Computed values

With AM05, we obtain for LaAu2Cd2 in #139 a unit cell volume of 224.8 Å³, a number of formula units Z of 2 and a volume per atom of 22.48 Å³.